Calculated properties

Y on Ca's site in Ca2Sn [Pnma] (site 4c at 0.16 0.25 0.57, in the growth that favours it most) was studied in r2SCAN with HSE06 band edges (remark: further charges may be stable), where its energy of defect formation with the Fermi level at the gap centre equals 0.17 eV.

Within r2SCAN with HSE06 band edges, Li incorporated on the Sr sublattice (Li_Sr) in scheelite-type SrWO₄ (under the most favorable growth conditions for the defect) is found to have an energy of defect formation with the Fermi level at the gap centre of 0.76 eV.

A Nd-on-Mo antisite (Nd_Mo) in beta-RbNdMo₂O₈ (under the most favorable growth conditions for the defect) was studied in r2SCAN with HSE06 band edges, where its energy of defect formation with the Fermi level at the gap centre equals 4.14 eV.

Li incorporated on the Ca sublattice (Li_Ca) in Ca₃B₂N₄ [No. 58] (at (0.25, 0.24, 0), Wyckoff 4g, synthesis conditions most conducive to this defect) was studied in r2SCAN with HSE06 band edges (remark: further charges may be stable), where its energy of defect formation with the Fermi level at the gap centre equals 1.36 eV.

Within r2SCAN with HSE06 band edges, H at an interstitial site (Hᵢ) in Zn₃Mo₂O₉ [No. 11] (under the most favorable growth conditions for the defect) is found to have an energy of defect formation with the Fermi level at the gap centre of 0.58 eV.

N incorporated on the S sublattice (N_S) in 2H-ZnS (under the most favorable growth conditions for the defect) was studied in r2SCAN with HSE06 band edges (remark: further charges may be stable), where its energy of defect formation with the Fermi level at the gap centre equals 1.48 eV.

A Cd-on-Zn antisite (Cd_Zn) in ordered Mg₀.₅Cd₀.₂₅Zn₀.₂₅Se [No. 121] (under the most favorable growth conditions for the defect) was studied in r2SCAN+rVV10 with HSE06 band edges, where its energy of defect formation with the Fermi level at the gap centre equals 0.02 eV.

Sb on Sc's site in CuScSb2S5 [Cmc21] (in the growth that favours it most) was studied in r2SCAN+rVV10 with HSE06 band edges (remark: further charges may be stable), where its energy of defect formation with the Fermi level at the gap centre equals 0.54 eV.